r²SCAN gives AlIn$_{2}$Mg$_{2}$Rh (C2/m, monoclinic) a density of states within about 0.4 eV of the Fermi level of 0.343 states/eV per atom and a highest zone-centre vibration of the computed cell of 356.0 cm⁻¹.

r²SCAN gives PtW (Pmma, orthorhombic) a density of states within about 0.4 eV of the Fermi level of 0.554 states/eV per atom.

N12 predicts that In substituting for Mg in Mg2LaPt (Cmcm) (1 in 12) has a density of states within about 0.4 eV of the Fermi level of 0.566 states/eV per atom.

GGA-PBEsol predicts that Co$_{5}$MoSi$_{4}$ (P4/mmm, tetragonal) has a density of states within about 0.4 eV of the Fermi level of 0.688 states/eV per atom, a spin polarisation near the Fermi level of -1.62 % and a largest spin moment on one atom of 0.494 μB.

GGA-PBEsol predicts that BaIr$_{2}$O$_{6}$ (P$\bar{3}$1m, trigonal) has a density of states within about 0.4 eV of the Fermi level of 0.608 states/eV per atom, a shear modulus (Hill average) of 31.70 GPa, a Young's modulus (Hill average) of 85.56 GPa, an elastic constant C11 of 205.8 GPa, an elastic constant C12 of 140.7 GPa and an elastic constant C13 of 51.42 GPa.

OFR2 gives Ir$_{7}$Ta (Fm$\bar{3}$m, cubic) a density of states within about 0.4 eV of the Fermi level of 0.750 states/eV per atom.

r2SCAN+rVV10 gives Au substituting for Ni in MgTiNi4 (F-43m) (1 in 16) a density of states within about 0.4 eV of the Fermi level of 0.802 states/eV per atom.

DFT-LDA predicts that CNTaW (P$\bar{6}$m2, hexagonal) has a density of states within about 0.4 eV of the Fermi level of 0.202 states/eV per atom.

GGA-PBEsol predicts that HfNb2Cr2N5 (R3m) has a density of states within about 0.4 eV of the Fermi level of 0.412 states/eV per atom, a spin polarisation near the Fermi level of -16.45 % and a largest spin moment on one atom of 2.006 μB.

r2SCAN+SOC gives the point defect $\mathrm{Nb_{Zr}}$ in OZr$_{3}$ (P6$_{3}$22, hexagonal) (substitution level 1/18) a density of states within about 0.4 eV of the Fermi level of 0.627 states/eV per atom.

HSE predicts that La$_{4}$PtS$_{2}$Se (Cmmm, orthorhombic) has a density of states within about 0.4 eV of the Fermi level of 0.504 states/eV per atom.

optB88-vdW predicts that the point defect $\mathrm{W_{Ir}}$ in A15 IrNb$_{3}$ (substitution level 1/8) has a density of states within about 0.4 eV of the Fermi level of 0.800 states/eV per atom.

GGA-PBEsol predicts that Al$_{6}$CaEu$_{2}$Ge$_{6}$ (P$\bar{3}$1m, trigonal) (-1.5% (0001) biaxial strain) has a density of states within about 0.4 eV of the Fermi level of 1.025 states/eV per atom, a spin polarisation near the Fermi level of 87.76 %, a largest spin moment on one atom of 6.517 μB, an energy relative to the unstrained cell of 4.635 meV/atom and a mean in-plane stress, positive in tension of -2.338 GPa.

HSE predicts that Pd$_{3}$Ti (I4/mmm, tetragonal) has a density of states within about 0.4 eV of the Fermi level of 0.349 states/eV per atom.

GGA-PBEsol gives FePt$_{2}$ (I4$_{1}$/amd, tetragonal) (opposite spins on successive (110) layers) a density of states within about 0.4 eV of the Fermi level of 1.210 states/eV per atom, a largest spin moment on one atom of 3.080 μB and an energy relative to the ferromagnetic start of 159.4 meV per Fe atom.

r²SCAN gives ScTi7 (P-6m2) a density of states within about 0.4 eV of the Fermi level of 1.023 states/eV per atom and an energy of mixing from Ti and Sc in the P63/mmc structure of 29.66 meV/atom.

v2-sregTM predicts that the point defect $\mathrm{Ga_{Co}}$ (next to 4 Co, 4 Pd and 4 Pt) in Co$_{4}$PdPt$_{3}$ (P4/mmm, tetragonal) (Ga doping level: 6.25%) has a density of states within about 0.4 eV of the Fermi level of 0.906 states/eV per atom, a spin polarisation near the Fermi level of -58.05 %, a net spin moment of the cell of 33.72 μB and a largest spin moment on one atom of 2.030 μB.

GGA-PBEsol predicts that ErKO$_{2}$ (R$\bar{3}$m, rhombohedral) (remark: doubtful) has a density of states within about 0.4 eV of the Fermi level of 1.200 states/eV per atom.

AM05 gives In$_{3}$O$_{2}$Y$_{6}$ (I4/mmm, tetragonal) a density of states within about 0.4 eV of the Fermi level of 0.570 states/eV per atom.

DFT-LDA gives the point defect $\mathrm{Mo_{Ti}}$ in NTi$_{3}$Zn$_{3}$ (Fd$\bar{3}$m, cubic) (substitution level 1/12) a density of states within about 0.4 eV of the Fermi level of 0.670 states/eV per atom.

r2SCAN-L predicts that the point defect $\mathrm{Pb_{Si}}$ in iron monosilicide (FeSi) (Pm$\bar{3}$m, cubic) (substitution level 1/16) (remark: doubtful: the average over energy may be far from the value at the Fermi level itself, and can even change the other way) has a density of states within about 0.4 eV of the Fermi level of 0.537 states/eV per atom.

rev-vdW-DF2 gives PtS$_{4}$Te$_{4}$Ti$_{3}$ (P2/m, monoclinic) a density of states within about 0.4 eV of the Fermi level of 0.525 states/eV per atom.

r²SCAN predicts that the neutral point defect $\mathrm{La_{Sr}}$ in Ca$_{3}$LaSr$_{2}$Te$_{6}$ (C2/m, monoclinic) (simulation box of 36 atoms) has a density of states within about 0.4 eV of the Fermi level of 0.333 states/eV per atom.

r2SCAN+rVV10 gives Hf$_{3}$Ir$_{2}$Ru$_{4}$Zr$_{3}$ (P4/mmm, tetragonal) (superlattice with a 1 + 1 repeat) a density of states within about 0.4 eV of the Fermi level of 0.538 states/eV per atom.

SOGGA gives NbPd$_{4}$Ti (Cmmm, orthorhombic) a density of states within about 0.4 eV of the Fermi level of 0.539 states/eV per atom.

r²SCAN gives the neutral point defect $\mathrm{C_{i}}$ in CGe$_{6}$Sn$_{5}$ (Cm, monoclinic) (simulation box of 36 atoms) a density of states within about 0.4 eV of the Fermi level of 0.093 states/eV per atom.

r²SCAN gives Gd substituting for Ag in alpha′-Ag3In (Pm-3m) (1 in 24) a density of states within about 0.4 eV of the Fermi level of 0.319 states/eV per atom, a spin polarisation near the Fermi level of -2.45 %, a net spin moment of the cell of 7.404 μB and a largest spin moment on one atom of 7.241 μB.

r2SCAN-L predicts that V15Cr (Cmmm) has a density of states within about 0.4 eV of the Fermi level of 1.584 states/eV per atom.

GGA-PBEsol predicts that CdHgSSe (R$\bar{3}$m, rhombohedral) (superlattice with a 2 + 2 repeat) has a density of states within about 0.4 eV of the Fermi level of 0.378 states/eV per atom.

TASK gives HfNbS4 (P-3m1) a density of states within about 0.4 eV of the Fermi level of 0.312 states/eV per atom.

r²SCAN gives AlNbZr (P4/nmm, tetragonal) a density of states within about 0.4 eV of the Fermi level of 0.822 states/eV per atom.

r²SCAN gives a neutral Se-on-Pd antisite (next to 4 Se and 2 Te) in Pd2TeSe3 (Pc) (24-atom cell) a density of states within about 0.4 eV of the Fermi level of 0.525 states/eV per atom.